| Compound | Symmetry | Method | Result |
|---|---|---|---|
| CrMnAl | I4mm | hybrid DFT (HSE06) | elastic constant C13 143.9 GPa; elastic constant C33 342.8 GPa; elastic constant C44 147.2 GPa; Poisson's ratio (Hill average) 0.225; longitudinal speed of sound in a polycrystal 8.047 km/s; transverse speed of sound in a polycrystal 4.796 km/s |
| tetragonal Cd₄FeOSe₄ | I4̄, #82 | DFT (PBEsol) | elastic constant C13 55.83 GPa; elastic constant C33 74.93 GPa; elastic constant C44 22.41 GPa; largest spin moment on one atom 3.198 μB; Poisson's ratio (Hill average) 0.384; longitudinal speed of sound in a polycrystal 3.752 km/s |
| tetragonal YHfZn₂ | P4/mmm, #123 | DFT (PBEsol) | elastic constant C13 76.49 GPa; elastic constant C33 128.1 GPa; elastic constant C44 62.76 GPa; Drude plasma energy (mean over directions) 3.073 eV; Drude plasma energy (in the basal plane) 3.434 eV; Drude plasma energy (along c) 2.178 eV |
| rhombohedral Sr₃Bi₂Se₄Te₂ | R3̄m, #166 | rVV10 | elastic constant C13 26.06 GPa; elastic constant C33 51.64 GPa; elastic constant C44 27.50 GPa; Poisson's ratio (Hill average) 0.253 |